Calculations on BaSrPtZn [R3m] with r2SCAN+rVV10 yield a magnitude of C_Q(Sr) of 4.91 MHz, a highest Sr NQR frequency of 0.818 MHz, an electric field gradient (EFG) V_zz at zinc nuclei of 9.10 ×10²¹ V/m², a Zn-site field-gradient asymmetry parameter of 0.00, a magnitude of C_Q(Zn) of 26.8 MHz and a highest Zn NQR frequency of 8.05 MHz.
With r2SCAN, we obtain for Ti6O [Cmmm, no. 65] an elastic tensor component C11 of 230 GPa, an elastic tensor component C12 of 73.0 GPa, an elastic tensor component C13 of 51.7 GPa, an elastic tensor component C22 of 288 GPa, an elastic tensor component C23 of 73.6 GPa and an elastic tensor component C33 of 303 GPa.
Calculations on the Rh(111)/Zr-terminated CaZrO3(010) interface with r2SCAN+rVV10 (remark: this method failed a lab check: a work of adhesion's change between two substrates) yield a reversible work per unit area to separate the interface into two free surfaces of 1.63 J/m^2, a W_ad (capped at 2γ_metal) of 1.63 J/m^2 and an equilibrium contact angle of 113 °.
With r2SCAN, we obtain for Cu5PtNi2 [I4/mmm, no. 139] an elastic tensor component C11 of 245 GPa, an elastic tensor component C12 of 157 GPa, an elastic tensor component C13 of 172 GPa, an elastic tensor component C33 of 229 GPa, an elastic tensor component C44 of 107 GPa and an elastic tensor component C66 of 84.1 GPa.